Simulation summary

Compound  Symmetry  Case  Theory  Remark  Result
2H-TaS2  P6_3/mmc, no. 194  biaxially strained by -3% in the (0001) plane  MS1  -  D(E) averaged from about 0.2 eV below to about 0.2 eV above E_F 0.701 states/eV per atom
Sc2GeS  P3m1, no. 156  -  LAK  -  D(E) averaged from about 0.2 eV below to about 0.2 eV above E_F 0.579 states/eV per atom
MgPdAu6  I4/mmm, no. 139  -  HSE06  -  D(E) averaged from about 0.2 eV below to about 0.2 eV above E_F 0.249 states/eV per atom
ordered Nb0.75Ta0.25Ti  P4/mmm, no. 123  -  MS-PBEl  -  D(E) averaged from about 0.2 eV below to about 0.2 eV above E_F 1.948 states/eV per atom
Ta5Cr  C2/m, no. 12  +2% uniaxial deformation along [001]  r2SCAN  -  D(E) averaged from about 0.2 eV below to about 0.2 eV above E_F 1.141 states/eV per atom; E(ε) − E(0) 3.567 meV per atom; tension-positive uniaxial stress 3.252 GPa
InNi4  Immm, no. 71  at the lattice parameters of PtNi4  PBEsol  -  D(E) averaged from about 0.2 eV below to about 0.2 eV above E_F 1.316 states/eV per atom; DOS spin polarization near E_F -43.35 %; maximum local spin moment 0.309 μ_B
CoSn4  P4/nbm  (100) surface, 12.4 Å film  r2SCAN+rVV10  doubtful  D(E) averaged from about 0.2 eV below to about 0.2 eV above E_F 0.471 states/eV per atom
TiNbCr4  F-43m  -  PBEsol+SOC  -  D(E) averaged from about 0.2 eV below to about 0.2 eV above E_F 0.686 states/eV per atom
HfSnPtTe6  P3m1, no. 156  at a pressure of 3 GPa  r2SCAN+D3(BJ)  -  D(E) averaged from about 0.2 eV below to about 0.2 eV above E_F 0.332 states/eV per atom
YCdCu  I4mm, no. 107  at the lattice parameters of YAgCu  r2SCAN  -  D(E) averaged from about 0.2 eV below to about 0.2 eV above E_F 0.512 states/eV per atom; mean magnitude of the group velocity on the Fermi surface 4.440 10⁵ m/s; Drude ħω_p (rms average over x, y and z) 4.212 eV; free-carrier plasma energy in the ab plane 4.290 eV; Drude ħω_p (c-axis component) 4.051 eV; ρ × λ (directional average) 15.53 10⁻¹⁶ Ω m²
Ni4ZnGaN2  P-6m2, no. 187  -  PBEsol  -  D(E) averaged from about 0.2 eV below to about 0.2 eV above E_F 0.758 states/eV per atom
Sc2TiMnSi2  P-4m2, no. 115  -  PBEsol+SOC  -  D(E) averaged from about 0.2 eV below to about 0.2 eV above E_F 0.943 states/eV per atom; maximum local spin moment 1.401 μ_B; maximum on-site orbital magnetic moment (absolute value) 0.016 μ_B